Simulation summary

Formula, Space group, Theory, Result
VNi14Sb, P4/mmm, DFT-r2SCAN, electronic density of states N(EF) with SO coupling 1.19 per eV per atom
Tl2Zn2PuTe4, C2/m, r2SCAN+rVV10, electronic density of states N(EF) with SO coupling 0.46 per eV per atom
Pd7GaP2Te2, I4/mmm, DFT-r2SCAN, electronic density of states N(EF) with SO coupling 0.26 per eV per atom
Y3Mg3RhIrCu, P-6, DFT-r2SCAN, electronic density of states N(EF) with SO coupling 0.64 per eV per atom; atomisation energy per atom including spin-orbit effects 4.18 eV per atom
Ca3Ir2As4, C2/m, DFT-r2SCAN, electronic density of states N(EF) with SO coupling 0.39 per eV per atom
HfAgZn, P4/nmm, DFT-r2SCAN, electronic density of states N(EF) with SO coupling 0.45 per eV per atom
Mg14FeSn, Amm2, DFT-r2SCAN, electronic density of states N(EF) with SO coupling 0.39 per eV per atom
Nb3Fe8Pt, P3m1, DFT-r2SCAN, electronic density of states N(EF) with SO coupling 1.02 per eV per atom; atomisation energy per atom including spin-orbit effects 5.17 eV per atom